Simulation summary

TaVW2C3 in #160 / PET-OMat-S (machine-learned potential) / min. optical phonon freq. at Γ (imag. as negative) 53.61 cm⁻¹
CaZnAg4 in #216 / MACE-MPA-0 (machine-learned potential) (remark: without LO-TO splitting) / highest-frequency Γ mode without LO–TO splitting 212 cm⁻¹
AgInCr4Se8 in #216 / r²SCAN / depth of the other spin channel's band edge below the valence band maximum 0.03 eV / energy of the other spin channel's band edge above the conduction band minimum 0.43 eV
SrCuCrS3 in #63, at a temperature of 600 K / r²SCAN / lattice thermal conductivity 1.8 W/m-K / isotope-pure lattice thermal conductivity (LTC) 1.8 W/m-K / lattice thermal conductivity κL for 100 nm grains 1.5 W/m-K / lattice thermal diffusivity (D_lat) 0.84 mm²/s / constant-volume heat capacity 2.17 MJ/(m³ K) / anharmonic phonon linewidth as a percentage of phonon frequency (weighted by heat capacity) 5.1
BaAgGe in #44 / r²SCAN / 5d-projected local density of states at the Fermi level per eV per barium atom 0.20 / 4d-projected local density of states at the Fermi level per eV per silver atom 0.020 / 4s-projected local density of states at the Fermi level per eV per germanium atom 0.035 / 4p-projected local density of states at the Fermi level per eV per germanium atom 0.16
BaSeI in Immm / r²SCAN / min. optical phonon freq. at Γ (imag. as negative) 40.30 cm⁻¹ / mean high-frequency relative permittivity 3.823 / orientationally averaged refractive index in the long-wavelength limit 1.955
Ge4Se3S in P-1 / r2SCAN + spin-orbit coupling (remark: The undoped crystal's own electrons and holes change the coefficient by 10 μV/K or more up to 10¹⁸ per cm³ at 900 K, and the second set's often at heavier doping and lower temperature too. Those values hang on the gap, and on giving electrons and holes the same relaxation time. r2SCAN usually makes a gap too narrow. HSE06 gives these bands a gap of 1.43 eV) / carrier concentration n = p in the undoped material at 600 K 1.7e+15 cm⁻³ / carrier concentration n = p in the undoped material at 900 K 1.5e+17 cm⁻³
ScSb2 in #62 / r²SCAN / formation energy per atom -0.66 eV/atom
W2S7 in #156 / r²SCAN / calculated Kane energy at the minimum direct band gap 0.00 eV
InAl2P3 in I-4m2 / GFN1-xTB (tight binding) / cell volume per atom 23.1 Å3/atom
IrO2(100) (P42/mnm)/Ag3PS4(100) (Pmn21) / r2SCAN+rVV10 with HSE06 band edges (remark: this method failed a lab check: a barrier's change between two metals on one substrate) / Schottky barrier Φn 0.896 eV / Schottky barrier Φp 1.40 eV
HfAl2 in #227 / r²SCAN / calculated bandgap energy 0.00 eV
Ti2NbIn2 in #12 / r²SCAN / Vzz at the Ti nucleus 1.73 ×10²¹ V/m² / titanium electric field gradient (EFG) asymmetry parameter 0.44 / Ti quadrupolar coupling constant CQ (absolute value) 10.3 MHz / Ti NQR frequency ν_NQR (highest line) 2.17 MHz / Vzz at the Nb nucleus 5.87 ×10²¹ V/m² / niobium electric field gradient (EFG) asymmetry parameter 0.95
CaMgAu in #189 / r²SCAN / resistivity–mean free path product along the worst axis 18.2 ×10⁻¹⁶ Ω m²
CuGeAs2 in #122 / r²SCAN / magnetic moment 0.00 μB per atom
Mg2TaAlB8 in P6/mmm / r²SCAN / mass density 5.21 g/cm3 / energy above the lowest-energy combination of other phases 15 meV atom⁻¹ / cohesive energy 5.71 eV/atom / total density of states (TDOS) at EF 0.16 per eV per atom
Sn5PTe4 in #44 / r2SCAN+rVV10 / unscreened free-electron (Drude) plasma energy 3.46 eV / smallest eigenvalue of the unscreened plasma frequency tensor 3.22 eV / lowest bulk plasmon energy 15.08 eV / −ε′/ε″ (633 nm) 0.25 / solar absorptance αs (opaque) 38 % / luminous transmittance T_lum for a 10 nm thin film 12 %
Na(100) (Im-3m) on CaAgAs(10-10) (P-62m) / r2SCAN+rVV10 (remark: this method failed a lab check: work of separation) / work of separation (WoS) 1.12 J m⁻²
filled skutterudite YOs4P12 / r²SCAN / formation energy per atom -0.66 eV/atom
K3PdF6 in #14 / r²SCAN / energy above the convex hull 8 meV atom⁻¹ / cohesive energy 3.66 eV/atom / mass density 3.28 g/cm3
TaNb2MoS8 in Pmm2 / TM / calculated bandgap energy 0.00 eV
Fe3CoSi4 in #146 / r²SCAN / Fe local moment 1.14 Bohr magnetons / Co local moment 0.32 Bohr magnetons
SrMnNiP2 in #119 / r²SCAN / mean net atomic charge of Sr from Bader analysis 1.44 e / mean net atomic charge of Mn from Bader analysis 0.81 e / mean net atomic charge of Ni from Bader analysis 0.05 e / mean net atomic charge of P from Bader analysis -1.15 e
ScMg2 in #141 / r²SCAN / 3d-projected local density of states at the Fermi level per eV per scandium atom 1.61
HgCd3Se4 in #215, Se on the Cd site, under the most favorable growth conditions for the defect / r2SCAN+rVV10 with HSE06 band edges / formation energy for EF in the middle of the band gap 1.50 eV
GeVF5 in #15 / HSE / maximum absolute local magnetic moment on V (atomic-sphere integration) 1.52 Bohr magnetons
Ge2As2Se5 in #164 / r2SCAN+rVV10 / NN As–Se separation 2.63 angstrom / NN Ge–Se separation 2.75 angstrom
CuGeF6 in #2 / Boltzmann equation in r2SCAN (remark: without scattering by spins) / κph anisotropy ratio (max/min, 300 K, r2SCAN-BTE) 2.06 / r2SCAN BTE phonon thermal conductivity κph in the direction of poorest heat conduction at 300 K 3.30 W/m-K / mean phonon thermal conductivity at 300 K calculated with the r2SCAN functional 5.13 W/m-K
KW6O14(PO4)2 in #6 / r2SCAN+U / magnetic moment 0.00 μB per atom
NaCoPaO4 in #74 / r2SCAN+U / electron effective mass mn* (density of states) 15 m0 / CB effective density of states at 300 K 1.4e+21 cm⁻³ / separation between the lowest conduction band and the next one of the same spin 0.00 eV / hole effective mass mp* 5.5 m0 / effective hole mass for density of states calculations 5.1 m0 / Nv at 300 K 2.9e+20 cm⁻³
L-Mg2NF / r²SCAN / Fröhlich coupling constant α for electrons 1.55 / electron polaron stabilization energy 108 meV / polaron effective mass m*p (electron) 0.41 m0 / hole Fröhlich parameter αh 3.88 / E_bind of the hole polaron 283 meV / mean energy of the longitudinal polar phonons 68 meV
fcc Fe in #225, -1.5% strain applied along the [110] axis / LDA (VWN) / magnetic moment 2.42 μB per atom [measured: Fe (fcc, Fm-3m): saturation moment per atom 2.5 μB (film, metastable fcc, epitaxial, high-spin, lattice constant 3.65 A)]